{"compound": "ScInGaN3", "space_group": "P-3m1", "system": "Si substituting for N (next to 3 Ga and 3 In), 1 in 24", "method": "DD-r2SCANH", "remark": "doubtful", "net spin moment of the cell [μB]": 1}
{"compound": "F6MoRa", "space_group": "R-3m", "system": "O substituting for F, 1/18 substitution", "method": "HSE06 hybrid DFT", "net spin moment of the cell [μB]": 5, "largest spin moment on one atom [μB]": 1.259}
{"compound": "Sn2S3Se", "space_group": "Cm", "system": "As substituting for S (site 3 of 3), 5.56% As", "method": "r2SCAN+D3(BJ)", "net spin moment of the cell [μB]": 0.999, "largest spin moment on one atom [μB]": 0.256}
{"compound": "CrRbSe2", "space_group": "R-3m", "system": "neutral Cr self-interstitial, 28-atom supercell", "method": "MS0", "net spin moment of the cell [μB]": 21, "largest spin moment on one atom [μB]": 3.093}